DFT results

r2SCAN run on Na8Ta2S9 in P-1, no. 2 finished: unit cell volume = 510.7 Å³, number of formula units Z = 1, volume per atom = 26.88 Å³
HSE06 run on SrRu2O6 in P-31m, no. 162 finished: unit cell volume (9 atoms) = 122.3 Å³
r2SCAN run on AgCrHfS4 in Imma finished: unit cell volume = 570.9 Å³, number of formula units Z = 4, volume per atom = 20.39 Å³
r²SCAN+rVV10 run on wurtzite MgSe in P63mc finished: unit cell volume = 104.2 Å³, number of formula units Z = 2
PBEsol run on Cs2KSbI6 in Fm-3m, no. 225 finished: unit cell volume = 1959 Å³, number of formula units Z = 4
r²SCAN+rVV10 run on TiSn2O6 in P-42_1m, no. 113 finished: unit cell volume = 206.1 Å³, number of formula units Z = 2
r2SCAN run on Y4Te3S4 in C2/m, no. 12 finished: unit cell volume = 614.3 Å³, number of atoms in the cell = 22
r2SCAN run on Ni9Sn in P4/mmm, no. 123 finished: unit cell volume (20 atoms) = 227.0 Å³, volume per atom = 11.35 Å³